Compound  Space group  Functional  Volume-normalised absorption cross-section of a small spherical particle in water over 400–700 nm [μm²/μm³]  Volume-normalised absorption cross-section of a small spherical particle in water over 700–1350 nm [μm²/μm³]
YAuGa  #187  r2SCAN meta-GGA  20  6.2
ScPd9Bi2  P4/mmm  r2SCAN meta-GGA  12  3.8
NbCoNiZn  #216  r2SCAN meta-GGA  9.1  2.5
Nb8W2Mo  C2/m  r2SCAN meta-GGA  12  4.1